Task: estimate the PBEsol result for the (110) facet of Sc3CP [Cmcm] (6.6 Å film).
Answer: average DOS within approximately ±0.2 eV of the Fermi level 1.076 states/eV per atom

Task: estimate the PBEsol result for Al3NPSb [P3m1] (remark: doubtful).
Answer: average DOS within approximately ±0.2 eV of the Fermi level 0.217 states/eV per atom and unscreened plasma frequency along c 2.892 eV

Task: estimate the r²SCAN+rVV10 result for SrNiRuGe2 [I-4m2] (+1.5% biaxial strain in the (001) plane).
Answer: average DOS within approximately ±0.2 eV of the Fermi level 0.394 states/eV per atom, energy relative to the unstrained structure 4.643 meV per atom and direction-averaged in-plane stress σ_ip (positive for tension) 2.668 GPa

Task: estimate the WC result for Nb3Sb2 [R-3m].
Answer: average DOS within approximately ±0.2 eV of the Fermi level 0.686 states/eV per atom

Task: estimate the mBEEF result for ordered HgS0.25Te0.75 [C2/m].
Answer: average DOS within approximately ±0.2 eV of the Fermi level 0.485 states/eV per atom

In experiments on unstrained CoPt (CuAuI type, P4/mmm), the ordered moment is 1.6 μB (for Co, ordered).
Q: What does LDA give for CoPt [P-3m1] (on the lattice of CoNi)?
A: The average DOS within approximately ±0.2 eV of the Fermi level is 0.741 states/eV per atom, the average electron speed at the Fermi level is 4.870 10⁵ m/s, the spin polarization near E_F is -10.36 % and the largest local magnetic moment (spin contribution) is 1.602 μB.

Q: What does r²SCAN+SOC give for LaPdAgSn2 [P4/nmm]?
A: The average DOS within approximately ±0.2 eV of the Fermi level is 0.407 states/eV per atom.

Task: estimate the PBEsol result for MnNiO2 [Cmmm] (at 4 GPa).
Answer: average DOS within approximately ±0.2 eV of the Fermi level 0.677 states/eV per atom, spin polarization near E_F 12.44 % and largest local magnetic moment (spin contribution) 3.776 μB

Q: What does r²SCAN+SOC give for the (100) facet of Pt8PdAl2 [C2/m] (13.3 Å film)?
A: The average DOS within approximately ±0.2 eV of the Fermi level is 0.737 states/eV per atom.

Q: What does AM05 give for Y2Pt3PdGa2 [P3m1]?
A: The average DOS within approximately ±0.2 eV of the Fermi level is 0.502 states/eV per atom.

Q: What does r²SCAN+rVV10 give for BaAgZnIn [R3m]?
A: The average DOS within approximately ±0.2 eV of the Fermi level is 0.718 states/eV per atom and the average electron speed at the Fermi level is 4.066 10⁵ m/s.

Q: What does PBEsol give for UAuAs2 [P4/nmm]?
A: The average DOS within approximately ±0.2 eV of the Fermi level is 1.645 states/eV per atom, the spin polarization near E_F is 74.85 % and the largest local magnetic moment (spin contribution) is 1.763 μB.

Q: What does HSE12s give for PtAgIr6 [P4/mmm]?
A: The average DOS within approximately ±0.2 eV of the Fermi level is 1.052 states/eV per atom, the VRH shear modulus G is 141.0 GPa, the Young's modulus (Voigt–Reuss–Hill average) is 370.1 GPa, the C11 is 494.1 GPa, the C12 is 253.5 GPa and the C13 is 246.4 GPa.

Task: estimate the PBEsol result for Cs2Co4Se3S [Amm2].
Answer: average DOS within approximately ±0.2 eV of the Fermi level 0.798 states/eV per atom, spin polarization near E_F 38.26 % and largest local magnetic moment (spin contribution) 0.755 μB

Q: What does optPBE-vdW give for Y2AuAg [Fm-3m]?
A: The average DOS within approximately ±0.2 eV of the Fermi level is 0.628 states/eV per atom and the average electron speed at the Fermi level is 4.290 10⁵ m/s.

Task: estimate the rev-vdW-DF2 result for TaMoIr2 [I-4m2] (on the lattice of TaFeIr2).
Answer: average DOS within approximately ±0.2 eV of the Fermi level 0.810 states/eV per atom and average electron speed at the Fermi level 4.585 10⁵ m/s

Task: estimate the r2SCAN result for Al5N2P2As [R3m].
Answer: average DOS within approximately ±0.2 eV of the Fermi level 0.030 states/eV per atom

Q: What does LAK give for La3BiSe2 [P-3m1] (at 0.5 GPa)?
A: The average DOS within approximately ±0.2 eV of the Fermi level is 0.464 states/eV per atom.

Task: estimate the OFR2 result for CoV [Pm-3m] (-0.5% uniaxial strain along [110]).
Answer: average DOS within approximately ±0.2 eV of the Fermi level 0.718 states/eV per atom, average electron speed at the Fermi level 2.817 10⁵ m/s, spin polarization near E_F 71.60 %, largest local magnetic moment (spin contribution) 1.301 μB, energy relative to the unstrained structure 0.296 meV per atom and tension-positive uniaxial stress -1.201 GPa

Task: estimate the MGGAC result for Rh5TlAl4 [P4/mmm].
Answer: average DOS within approximately ±0.2 eV of the Fermi level 0.255 states/eV per atom

Q: What does r2SCAN give for Mn2CrGeN [I4/mcm]?
A: The average DOS within approximately ±0.2 eV of the Fermi level is 0.651 states/eV per atom, the spin polarization near E_F is 22.90 % and the largest local magnetic moment (spin contribution) is 2.781 μB.

Q: What does HSE12+SOC give for MgSrRh4 [F-43m]?
A: The average DOS within approximately ±0.2 eV of the Fermi level is 0.626 states/eV per atom.

Task: estimate the HSEsol result for Ti3NbPd2 [P4/mmm].
Answer: average DOS within approximately ±0.2 eV of the Fermi level 0.831 states/eV per atom

Q: What does HSE06 give for BaRh2Sb [R-3m]?
A: The average DOS within approximately ±0.2 eV of the Fermi level is 0.293 states/eV per atom, the average electron speed at the Fermi level is 5.363 10⁵ m/s, the VRH shear modulus G is 28.90 GPa, the Young's modulus (Voigt–Reuss–Hill average) is 76.68 GPa, the C11 is 172.1 GPa and the C12 is 69.55 GPa.